| compound | space group | functional | result |
|---|---|---|---|
| CoTa<sub>4</sub>Ge | I422 | vdW-DF3-opt2 | unit cell volume 191.1 Å³; number of atoms in the cell 12; volume per atom 15.92 Å³ |
| cubic TaN | - | PET-MAD (a learned potential that was trained on r2SCAN), at its own relaxed structure and not DFT's | unit cell volume 84.88 Å³; number of formula units Z 4 |
| GaInY<sub>2</sub>O<sub>6</sub> | P-6m2 | MACE-MPA-0+D3(BJ) (machine-learned potential) | cell volume 135.1 Å³; number of formula units Z 1 |
| SnBeNaF<sub>7</sub> | P2<sub>1</sub>/c | r2SCAN+rVV10 | unit-cell volume (Z = 4) 652.4 Å³; volume per atom 16.31 Å³ |
| Co2NiZnC | P4/mmm | r²SCAN | unit cell volume (5 atoms) 52.40 Å³ |
| MoFeN<sub>2</sub> | P6<sub>3</sub>mc | r²SCAN | unit cell volume (8 atoms) 77.60 Å³ |
| ClF<sub>10</sub>B | P4/n | r²SCAN | unit cell volume 297.8 Å³; number of formula units Z 2; volume per atom 12.41 Å³ |
| NiYSi | P6<sub>3</sub>/mmc | GGA-PBEsol | conventional cell volume 105.9 Å³; number of formula units Z 2 |
| WMoCuAl5 | P4/mmm | EAM (force field) | unit cell volume 129.3 Å³; number of atoms in the cell 8; volume per atom 16.17 Å³ |
| SiGe | P3m1 | Tersoff (force field) | unit-cell volume 170.2 Å³; number of atoms in the cell 8 |
| ScAgFr<sub>2</sub>Br<sub>2</sub>Cl<sub>4</sub> | I4/mmm | r²SCAN | unit-cell volume 618.9 Å³; number of atoms in the cell 20 |
| In<sub>2</sub>AgNaS<sub>2</sub>Te<sub>2</sub> | C2 | r²SCAN | unit cell volume 478.2 Å³; number of formula units Z 2 |
| PbSrS<sub>2</sub>O<sub>6</sub> | Pm | GGA-PBE | conventional cell volume (Z = 1) 150.9 Å³; volume per atom 15.09 Å³ |
| YGaMoO6 | P-31c | r²SCAN | conventional cell volume 218.0 Å³; number of atoms in the cell 18 |
| MgLa2SiS6 | R-3 | GGA-PBEsol | unit-cell volume (hexagonal axes) 606.4 Å³; number of formula units Z 3 |
| NiMg<sub>3</sub>O<sub>4</sub> | Cmmm | PBEsol+U | unit cell volume (Z = 2) 146.2 Å³ |
| Al<sub>2</sub>Cu<sub>3</sub>W | P6<sub>3</sub>/mmc | HSE | volume of the unit cell 160.9 Å³; number of atoms in the cell 12 |
| WVPbO<sub>6</sub> | P4mm | r²SCAN | unit-cell volume (9 atoms) 124.7 Å³ |
| PaSc<sub>2</sub>Cs<sub>3</sub>Se<sub>6</sub> | C2/m | r2SCAN+rVV10 | cell volume V (Z = 2) 721.7 Å³; volume per atom 30.07 Å³ |
| ZnTi2GeS6 | Pnma | r2SCAN+rVV10 | cell volume 1581 Å³; number of atoms in the cell 80 |
| Ru<sub>7</sub>Np<sub>4</sub>Ge<sub>6</sub> | Im-3m | r²SCAN | unit-cell volume (Z = 2) 576.3 Å³ |
| Ag<sub>2</sub>NiSi | I4/mmm | r2SCAN+rVV10 | unit cell volume (Z = 2) 114.0 Å³; volume per atom 14.25 Å³ |
| AlMo | Pmma | rVV10 | unit cell volume 62.26 Å³; number of atoms in the cell 4; volume per atom 15.56 Å³ |
| Zr4SSe7 | C2 | DFT-LDA | conventional cell volume 702.4 Å³; number of atoms in the cell 24 |